Calculated properties

## BiTiTeO6 (P-31c, #163)
DFT (r2SCAN) results
volume: 13.4 Å³/atom

## TiPt5Si (P4/mmm)
DFT (r2SCAN) results
volume: 15.2 Å³/atom

## Cs4BaI6 (R-3c, #167)
SCAN results
volume: 54.5 Å³/atom

## YGaCu2O4 (Imm2)
SevenNet-l3i5 (machine-learned potential) results
volume: 13.5 Å³/atom

## FeSb8(BF4)7F36 (Cm, #8)
r2SCAN+rVV10 results
volume: 12.8 Å³/atom

## Mg3H5F (P2/m)
DFT (r2SCAN) results
volume: 10.2 Å³/atom

## BiMnO3 (C2/c), spins alternating (100) planes
DFT (r2SCAN) results
volume: 12.2 Å³/atom

## Nb2MoNi (Fm-3m, #225)
PET-OMat-S (machine-learned potential) results
volume: 15.9 Å³/atom

## Cs2Al2As2S (C2/m)
DFT (r2SCAN) results
volume: 29.6 Å³/atom

## CaNbO2F (Ama2, #40)
DFT (r2SCAN) results
volume: 13.0 Å³/atom

## Ir4In3Sn3 (P2/m, #10)
DFT (PBEsol) results
volume: 19.3 Å³/atom

## TiCu3Al2 (P6_3/mmc, #194)
PET-OMAD-S (machine-learned potential) results
volume: 13.3 Å³/atom

## Co2CuPtNi2Si6 (Pm), 1 + 1 superlattice
PET-OMat-S (machine-learned potential) results
volume: 13.5 Å³/atom

## CoMnS4 (P2_1/c, #14)
DFT (r2SCAN) results
volume: 14.3 Å³/atom

## Ta3Rh2Pt3 (Immm, #71)
DFT (r2SCAN) results
volume: 15.6 Å³/atom

## K2ReCl2F4 (I4/mmm, #139)
DFT (r2SCAN) results
volume: 22.8 Å³/atom